{"compound": "hexagonal InN(11-20) on top of tetragonal Ga2AsP(100) [zincblende (110)]", "method": "r2SCAN+rVV10", "interfacial work of separation [J/m²]": 1.30, "shortest interatomic distance across the interface [angstrom]": 1.77, "interface dipole potential [eV]": -0.434}
{"compound": "Cr3Mn3P2", "space_group": "C2", "method": "DFT-r2SCAN", "largest spin magnetic moment in an atom-centered sphere [μB]": 3.24, "altermagnetic stabilisation energy, min E_other − min E_AM [meV per magnetic atom]": -14}
{"compound": "BaHg2Tl2", "space_group": "P42/mnm", "method": "DFT-r2SCAN", "first-neighbor distance r(Hg–Hg) [angstrom]": 2.92, "nearest-neighbour Hg–Tl distance [angstrom]": 3.11, "nearest-neighbour Ba–Hg distance [angstrom]": 3.63}
{"compound": "Sr4CaGe3", "space_group": "I4/mcm", "method": "DFT-r2SCAN", "reflectance (λ = 450 nm) [%]": 50, "reflectance (λ = 550 nm) [%]": 50, "reflectance (λ = 633 nm) [%]": 40, "reflectance (λ = 650 nm) [%]": 40}